Calculated properties

Within r²SCAN+D3(BJ), rhombohedral SnS2 (R-3m, #166) (biaxially strained by -1.6% in the (0001) plane) is found to have a lowest ω_opt(Γ) (< 0 if imaginary) of 22.33 cm-1.

Within r2SCAN, trigonal Ti8Zn2C3N3 (P-3m1, #164) is found to have an average volume per atom of 12 Å³/atom.

Within r2SCAN, ZrIrSn (F-43m) is found to have an absorptive part of the interband relative permittivity at 3 eV of 26 and an absorptive part of the interband relative permittivity at 5 eV of 19.

trigonal Li2UI6 (P-31c, #163) was studied in r²SCAN+rVV10, where its DOS effective mass md* of the conduction band equals 14 m_e, its effective density of states in the conduction band at 300 K equals 1.3e+21 per cm³, its energy separation to the next conduction band of the same spin equals 0.00 eV, its hole mass equals 17 m_e, its m*_DOS,h equals 8.9 m_e and its valence band effective density of states Nv at 300 K equals 6.7e+20 per cm³.